Computed values

We ran LDA on MoSi (P4/nmm, no. 129) and found that its unit cell volume (Z = 2) is 54.25 Å³. When wurtzite GaAs (P63mc) is calculated with GFN1-xTB (tight binding), the unit cell volume is 96.31 Å³, the number of formula units Z is 2 and the volume per atom is 24.08 Å³. We ran HSE06 on CdScAu (P-62m, no. 189) and found that its unit cell volume (Z = 3) is 181.3 Å³. When YTaCu2Si4 (P4mm) is calculated with PBE, the unit cell volume (8 atoms) is 127.9 Å³. We ran PET-OMat-S (machine-learned potential) on Sr2Ca2InBi (Pmm2, no. 25) and found that its unit cell volume (6 atoms) is 226.7 Å³. When RuPt (P4/nmm, no. 129) is calculated with SOGGA, the unit cell volume (4 atoms) is 56.02 Å³. We ran rVV10 on C12H14Cl4N4O2Pt (P-1, no. 2) and found that its unit cell volume (Z = 1) is 407.5 Å³. We ran CHGNet 0.3.0 (machine-learned potential) on Zr5Te4 (I4/m, no. 87) and found that its unit cell volume (18 atoms) is 464.8 Å³. We ran r2SCAN on CdHgSeTe (Pmm2) and found that its unit cell volume is 129.1 Å³ and its number of formula units Z is 1. When Sc2MoO6 (P321, no. 150) is calculated with r2SCAN, the unit cell volume (27 atoms) is 313.7 Å³. When Cd3MgS3Te (R3m, no. 160) is calculated with r2SCAN+rVV10, the unit cell volume (hexagonal axes) is 638.6 Å³ and the number of atoms in the cell is 24. When Sr2Sc2O5 (C2/m, no. 12) is calculated with HSE06, the unit cell volume is 266.6 Å³ and the number of formula units Z is 2. We ran MACE-MPA-0 (machine-learned potential) on CoPt (Pm-3m, no. 221) and found that its unit cell volume is 27.42 Å³ and its number of atoms in the cell is 2. When V2SiSe5 (P-1) is calculated with r2SCAN+rVV10, the unit cell volume (Z = 8) is 1472 Å³. We ran r2SCAN on SrMn2As2 (I4/mmm, no. 139) and found that its unit cell volume (10 atoms) is 218.3 Å³. We ran r2SCAN on MoGa4 (Im-3m, no. 229) and found that its unit cell volume is 198.7 Å³ and its number of atoms in the cell is 10. We ran r2SCAN on Y3Ni4B4C3 (I4/mmm, no. 139) and found that its unit cell volume (Z = 2) is 320.9 Å³ and its volume per atom is 11.46 Å³. We ran r2SCAN on Sc2(SO3)(SO4)2 (Cc) and found that its unit cell volume (Z = 4) is 908.8 Å³ and its volume per atom is 14.20 Å³. We ran PET-OMat-S (machine-learned potential) on Mn5MoSi2 (P-4m2, no. 115) and found that its unit cell volume is 93.35 Å³ and its number of atoms in the cell is 8. When Mo4PdP5 (P6_3/mmc, no. 194) is calculated with PBEsol, the unit cell volume (Z = 2) is 286.6 Å³ and the volume per atom is 14.33 Å³. We ran PBEsol on LaFeZn2 (P4/mmm, no. 123) (remark: not the ground state) and found that its unit cell volume (Z = 1) is 70.66 Å³ and its volume per atom is 17.66 Å³. When D019 Fe3Sn (P63/mmc) is calculated with r2SCAN, the unit cell volume (Z = 2) is 113.3 Å³. We ran r2SCAN on Zn4Se3S (R3m, no. 160) and found that its unit cell volume (hexagonal axes) is 526.1 Å³ and its number of formula units Z is 3. When FeCoNi (I4mm, no. 107) is calculated with SevenNet-0 (machine-learned potential) (remark: doubtful: it relaxed to a cell whose proportions differ from the given one's by over 8%), the unit cell volume (6 atoms) is 65.37 Å³ and the volume per atom is 10.90 Å³.